Calculated properties

compound, space group, functional, remark, result
orthorhombic BrCrTe, Pmmn, r²SCAN+rVV10, the magnetic order is undecided, total spin moment 3.05 μB per formula unit
trigonal barium niobium vanadium oxide Ba3Nb2VO9, P-3m1, r2SCAN meta-GGA, other calculations of this phase find no net moment, total magnetic moment 3.0 μB per formula unit
cubic Cr-Mn compound CrMn, Pm-3m, DFT (PBE), -, total spin moment 0.4 μB/formula unit
NpPtSn, F-43m, r²SCAN+rVV10, -, net magnetic moment 0.00 μB per formula unit
orthorhombic zirconium indium carbide Zr4InC2, Cmcm, r2SCAN meta-GGA, -, magnetic moment per formula unit 0.00 μB
monoclinic lanthanum tin telluride La3SnTe2, C2/c, r²SCAN+rVV10, -, magnetic moment 0.00 μB per formula unit
Sr2ScWO6, R-3, r²SCAN+U, -, net magnetic moment per formula unit 0.00 μB
monoclinic Al3BiCu4O32S8, C2/m, r²SCANh, -, magnetic moment 0.00 μB/formula unit
tetragonal BaCuFeLuO5, P4mm, DFT (PBEsol), not the ground state, total spin moment per formula unit 4.32 μB
triclinic magnesium gold fluoride MgAuF5, P-1, r2SCAN meta-GGA, -, total spin moment per formula unit 0.00 μB
Li6Dy4S9, P3m1, r2SCAN meta-GGA, 4f moments left out, total spin moment per formula unit 0.00 μB
hexagonal scandium zirconium oxide ScZr5O6, P-6, r2SCAN meta-GGA, -, total magnetic moment 0.00 μB per formula unit
Ni2CoGa, P4/mmm, r2SCAN meta-GGA, -, total spin moment 2.19 μB per formula unit
cubic GeIn4Na16Te12, I23, HSE06 hybrid DFT, -, total magnetic moment per formula unit 0.00 μB
tetragonal Mn-Ru-Ga compound Mn2RuGa, P4/mmm, MS-B86bl, not the ground state, total spin moment per formula unit 5.60 μB
orthorhombic sodium barium oxide Na2Ba4O3, C222, r2SCAN meta-GGA, -, total spin moment 0.00 μB/formula unit